{"compound": "Be2Zn5S7", "space_group": "R3m", "method": "PBEsol+D4", "unit-cell volume (hexagonal axes, 42 atoms) [Å³]": 733.8}
{"compound": "ordered Zr0.5Ti0.5SeTe", "space_group": "P3m1", "method": "HSE06+D3(BJ)", "unit-cell volume [Å³]": 145.1, "number of atoms in the cell": 6, "volume per atom [Å³]": 24.19}